Computed values

When AlB2-type niobium diboride (P6/mmm, #191) is calculated with r²SCAN, the Nb phonon band center is 197 cm-1 and the B phonon band center is 610 cm-1.
We ran r²SCAN+U on orthorhombic Zn2VO4 (Imma, #74) and found that its Zn phonon band center is 178 cm-1, its V phonon band center is 288 cm-1 and its O phonon band center is 440 cm-1.
We ran r²SCAN+U on orthorhombic ZnCrRhO4 (Imma, #74) and found that its Zn phonon band center is 186 cm-1, its Cr phonon band center is 316 cm-1, its Rh phonon band center is 262 cm-1 and its O phonon band center is 498 cm-1.
When CaMnOSe (Cmc21) is calculated with r²SCAN, the Ca phonon band center is 190 cm-1, the Mn phonon band center is 176 cm-1, the O phonon band center is 389 cm-1 and the Se phonon band center is 133 cm-1.
We ran r²SCAN on rhombohedral Li8PuO6 (R-3, #148) and found that its Li phonon band center is 425 cm-1, its Pu phonon band center is 131 cm-1 and its O phonon band center is 369 cm-1.
When orthorhombic YBCO6.5 (Ba4Y2Cu6O13) (Pmmm, #47) is calculated with r²SCAN, the arithmetic mean of the phonon frequencies is 266 cm-1, the T_D derived from the average phonon frequency is 511 K, the width of the largest phonon bandgap is 52 cm-1, the energy of zero-point lattice vibrations is 49.5 meV atom⁻¹ and the constant-volume specific heat capacity at 298 K is 0.403 kJ/(kg K).
When rhombohedral Li8TaNb7O24 (R3, #146) is calculated with r²SCAN, the Li phonon band center is 331 cm-1, the Ta phonon band center is 173 cm-1, the Nb phonon band center is 250 cm-1 and the O phonon band center is 434 cm-1.
We ran r²SCAN on LaAuO (P4/nmm) and found that its La phonon band center is 135 cm-1, its Au phonon band center is 47 cm-1 and its O phonon band center is 368 cm-1.
When beta-indium sulfide is calculated with r²SCAN, the In phonon band center is 117 cm-1 and the S phonon band center is 239 cm-1.
We ran r²SCAN+rVV10 on trigonal calcium bismuthide (Ca3Bi2) (P-3m1, #164) and found that its Ca phonon band center is 149 cm-1 and its Bi phonon band center is 68 cm-1.
When orthorhombic SrHo2S4 (Pnma, #62) is calculated with r²SCAN, the Sr phonon band center is 108 cm-1, the Ho phonon band center is 108 cm-1 and the S phonon band center is 228 cm-1.
When cubic Cr4SnSe8 (F-43m, #216) is calculated with r²SCAN, the Cr phonon band center is 216 cm-1, the Sn phonon band center is 138 cm-1 and the Se phonon band center is 149 cm-1.